Simulation summary

CuAlS1.5Te0.5 (No. 122), substitutionally disordered alloy by r2SCAN+rVV10 => enthalpy of formation -0.78 eV/atom
AlV3O9 (C2/c), Tb on V's site, site 8f at 0.12 0.1 0.18 by r2SCAN with HSE06 band edges => N_unpaired (excluding 4f, q = +2) 2, N_unpaired (excluding 4f, q = +1) 1, N_unpaired (excluding 4f, q = 0) 0.00, N_unpaired (excluding 4f, q = -1) 1, N_unpaired (excluding 4f, q = -2) 0.00
SrMn2F6 (P-31m) by DFT-HSE06 => softest optical mode frequency at q = 0 (negative if unstable) 94.99 1/cm
Ag3 Ca2 Mg1 (No. 164), Ta_Ca (site 2 of 3), 1 in 12 by DFT-PBEsol => average DOS within approximately ±0.4 eV of the Fermi level 0.548 states/eV per atom
bismuth indate (BiInO3) (No. 33), at 300 K by DFT-r2SCAN => third-order force as a percentage of the second-order force for classical thermal displacements 16, Γ_4ph as a percentage of Γ_total for heat-carrying phonons 11, 100 × κ_C/(κ_P + κ_C) 15
TiZrC (P3m1) by WC => calculated electronic band gap 0.00 eV
Cu2 Se2 Te1 Zr1 (No. 12) by DFT-r2SCAN => electron density-of-states effective mass 1.4 mₑ, conduction band effective density of states N_c at 300 K 4.1e+19 per cm³, E_CB2 − E_CB1 0.47 eV, hole effective mass 0.68 mₑ, valence-band density-of-states effective mass 1.1 mₑ, effective valence band density of states (300 K) 3e+19 per cm³
Fe5 Sn7 (No. 107) by DFT-r2SCAN => average volume per atom 19.5 Å³/atom
Cu1 In1 Sr1 (No. 11) by DFT-r2SCAN => Cu 3d electron count per atom (filled states) 9.8, band center ε_3d − E_F of occupied Cu states -3.10 eV, In 5s electron count per atom (filled states) 1.5, band center ε_5s − E_F of occupied In states -5.37 eV, In 5p electron count per atom (filled states) 2.9, band center ε_5p − E_F of occupied In states -1.93 eV
Ac2 Bi1 Rb3 S6 (No. 12), Vac_Ac, in the growth that favours it most by r2SCAN+rVV10 with HSE06 band edges (remark: further charges may be stable) => defect formation energy at the valence band maximum (q = +3) -0.22 eV, defect formation energy at the valence band maximum (q = +2) 0.87 eV, defect formation energy at the valence band maximum (q = +1) 1.43 eV, defect formation energy at the valence band maximum (q = -1) 4.18 eV, defect formation energy at the valence band maximum (q = -3) 6.54 eV
Li1 Mn1 O5 P1 (No. 2) by r2SCAN+U => vibrational free energy at 50 K 90 meV per atom, vibrational free energy at 100 K 89 meV per atom, vibrational free energy at 200 K 83 meV per atom, vibrational free energy at 298 K 71 meV per atom, vibrational free energy at 600 K 3 meV per atom, vibrational free energy at 1000 K -138 meV per atom
Er1 Mn1 Si1 (No. 62) by DFT-r2SCAN => density of states at the Fermi level 0.76 per eV per atom
film of Sc3InN(111) [Pm-3m] on NiS(11-20) [R3m] by r2SCAN+rVV10 => work of separation 3.48 J m⁻², closest atomic contact across the interface 2.45 Å, contact potential -1.64 eV
Ba2 O13 Ti6 (No. 12), Ba vacancy (Vac_Ba) diffusion, ion charge: 2, path: the easiest by HSE06 on a learned potential's paths => migration energy barrier 2.91 eV
Hf1 S8 Sn2 V1 (No. 156) by MVS => magnetization M 0.08 Bohr magnetons per atom
VSn2 contact to InGaP2(001) by r2SCAN with HSE06 band edges (remark: this method failed its lab check) => E_c − E_F at the interface 0.97 eV, E_F − E_v at the interface 0.77 eV